First-principles data

Formula	Space group	System	Functional	Remark	Result
Sc6SbSe4 (130) surface	Cmcm	-	r²SCAN	-	E_vac − E_F 3.18 eV
Sc4TiTa3N8	R-3m	-	r²SCAN	-	shear modulus 175 GPa; Young modulus 432 GPa; Poisson's ratio ν 0.24; density 8.56 g/cm^3; B 273 GPa; universal anisotropy factor A_U 0.27
CaSnF6	R-3	T = 300 K	r²SCAN	-	lattice thermal conductivity along the a axis within a single 100 nm grain 1.2 W/mK; b-axis lattice thermal conductivity of a single 100 nm grain 1.2 W/mK; c-axis lattice thermal conductivity of a single 100 nm grain 1.4 W/mK
MnAl2Si	P63/mmc	-	r²SCAN	-	shear modulus 85.1 GPa; Young modulus 210 GPa; Poisson's ratio ν 0.23; density 4.17 g/cm^3; B 131 GPa; universal anisotropy factor A_U 0.22
Cu2ZnHfS4	I-42m	-	r2SCAN50	-	calculated minimum vertical band gap 5.323 eV
cubic CoSi2(110) deposited on orthorhombic SrBi2Ta2O9(100)	-	-	r2SCAN+rVV10	-	minimum distance across the interface d_min 1.65 Å
cubic PbTiO3(100) deposited on cubic GeTe(100)	-	-	r2SCAN+rVV10	-	ideal work of separation 0.64 J/m2; minimum distance across the interface d_min 1.83 Å; interface dipole potential step ΔV -1.48 eV
cubic BAs	F-43m	vacancy–H complex (v_{B}–H_{i})	r²SCAN	-	E_b (positive if bound) for v_{B}^{×} + H_{i}^{×} → (v_{B}-H_{i})^{×} 2.49 eV; E_b (positive if bound) for v_{B}′ + H_{i}^{×} → (v_{B}-H_{i})′ 2.59 eV; E_b (positive if bound) for v_{B}′ + H_{i}′ → (v_{B}-H_{i})′′ 2.48 eV
Sc8Ni2Zn	C2/m	-	r²SCAN	metallic, and in good metals electrons carry most of the heat	B/G 2.51; longitudinal wave speed c_L 5.05 km/s; shear wave velocity 2.58 km/s; mean sound velocity v_m 2.89 km/s; T_Debye 312 K; minimum lattice thermal conductivity κ_min 0.75 W/mK
Hf2C	P-3m1	same cell size and shape as Ta2C	HSE	-	calculated E_g 0.00 eV
CrMnGaC	P63mc	-	r²SCAN	-	color coordinate L* 77; CIE 1976 a* coordinate 4; CIE b* 2; C* (CIELAB color) 5
Si0.75La0.11Ba0.08K0.06O1.77 glass	-	-	r2SCAN+rVV10	a learned potential made the glass	density 3.18 g/cm^3
Sr2Ca	R-3m	-	OFR2	-	N(E) within ~0.2 eV of E_F 1.449 states/eV per atom; Fermi velocity averaged over the Fermi surface 2.998 10⁵ m/s
Pd4Pt2Au3	C2/m	-	r²SCAN	-	second-order elastic constant C11 223 GPa; second-order elastic constant C12 180 GPa; second-order elastic constant C13 170 GPa; second-order elastic constant C22 221 GPa; second-order elastic constant C23 176 GPa; second-order elastic constant C33 224 GPa
Ag2CdGeTe3Se	Cm	Se-site F (F_{Se}), at the allowed chemical potentials that minimize its formation energy	r2SCAN+rVV10 with HSE06 band edges	-	energy of defect formation with the Fermi level at the gap centre 1.46 eV
SrNi4O8	R-3m	neutral missing Sr atom (v_{Sr}), Sr-rich conditions	r2SCAN+U	-	change in total magnetic moment 0.0 μ_B
RbCrUO6(OH)·H2O	P21/c	-	r2SCAN shifted to the HSE06 gap	-	photon energy at which the direct absorption coefficient reaches 1 μm⁻¹ 3.86 eV; calculated excess of the optical onset over the energy gap 0.02 eV; photon energy at which the direct absorption coefficient reaches 10 μm⁻¹ 4.09 eV; direct absorption coefficient at 589 nm 0.00 per μm; ideal solar cell efficiency for a 0.5 μm thick absorber with direct absorption only 0.1 %
cubic V3Sb(100) on a tetragonal Ba3SiO5(001) substrate	-	-	r2SCAN+rVV10 with HSE06 band edges	this method failed a lab check: a barrier's change between two metals on one substrate	Φ_Bn 2.01 eV; Φ_Bp 2.93 eV
Na4Sc3SbSe8	R-3m	121Sb Mössbauer spectroscopy	r²SCAN	-	Sb isomer shift δ (vs. InSb) -8.19 mm/s; signed quadrupole coupling constant (QCC) of Sb 0.95 mm/s; electric field gradient V_zz at Sb -2.16 ×10²¹ V/m²; EFG asymmetry (Sb) 0.00
ordered CdTe0.5S0.5	I-42d	-	r2SCAN+rVV10	-	percentage change in lattice constant a for a volume change of 1% 0.34; percent c-axis strain at 1% volumetric strain 0.32
NaPbVCl6	P312	-	r2SCAN+U+rVV10	-	E_f -1.55 eV per atom
Ca4Ga3Sn	Pmm2	-	r²SCAN	-	wavelength at the reflectance minimum 450 nm; dip reflectance 40 %
mitrofanovite Pt3Te4	-	-	PBEsol with spin–orbit coupling	-	ħω_ph at 50% of cumulative ρ(77 K) 9.6 meV
Pd2In3Pb	Fmm2	-	LDA	-	N(E) within ~0.4 eV of E_F 0.405 states/eV per atom; ΔE_mix vs. I4/mcm PdIn2 and I4/mcm PdPb2 6.805 meV/atom
HoCo2Si2	I4/mmm	-	r²SCAN	-	real dielectric function ε_1(633 nm) -3.0; imaginary part of the dielectric function at 633 nm 15
Zr2Ge3	Pmmn	-	r²SCAN	-	shear modulus 69 GPa; Young modulus 175 GPa
cubic K2PdCl6(110)/cubic Ge(110) interface, lattice match 2	-	-	r2SCAN+rVV10 with HSE06 band edges	-	VBO (K2PdCl6 − Ge) -2.22 eV; CBO (K2PdCl6 − Ge) -0.754 eV
PbTe0.743Se0.257	Fm-3m	random-alloy phase	r2SCAN+rVV10	-	heat of mixing 11.1 meV/atom; interaction parameter Ω 0.116 eV per shared site; density 8.16 g/cm^3; volume in excess of the Vegard's law prediction 0.1 %
NiS3O9	Cc	-	r2SCAN+U and HSE06	-	ε_∞ 2.54; ionic contribution to the dielectric constant 2.62; optical index n 1.59; birefringence Δn 0.097; reflectance in the transparent region below the gap 0.053; electronic polarizability volume 14.7 Å³ per formula unit
LaMoO4F	C2/m	-	r2SCAN with spin–orbit coupling	-	r2SCAN E_g w/ SOC 4.24 eV
Mg5Rh6Sb	Immm	-	r²SCAN	-	average Bader volume per Mg atom 5.1 Å³; average Bader volume per Rh atom 22.8 Å³; average Bader volume per Sb atom 16.9 Å³
TaOBr3	C2/m	-	r2SCAN+rVV10	-	average Ta Bader charge 2.60 e; average O Bader charge -1.18 e; average Br Bader charge -0.47 e